Simulation summary

1. tetragonal Ag<sub>2</sub>Au<sub>3</sub> (P4/m): DFT (r2SCAN) imaginary dielectric function ε<sub>2</sub> (interband only) at 0.5 eV 43, imaginary dielectric function ε<sub>2</sub> (interband only) at 0.75 eV 17, imaginary dielectric function ε<sub>2</sub> (interband only) at 1 eV 13, imaginary dielectric function ε<sub>2</sub> (interband only) at 1.25 eV 6.2, imaginary dielectric function ε<sub>2</sub> (interband only) at 1.5 eV 3.1, imaginary dielectric function ε<sub>2</sub> (interband only) at 2 eV 1.3
2. TiAl3-type Pd<sub>3</sub>Tl (I4/mmm): DFT (r2SCAN) imaginary dielectric function ε<sub>2</sub> (interband only) at 3 eV 9.3, imaginary dielectric function ε<sub>2</sub> (interband only) at 5 eV 5.7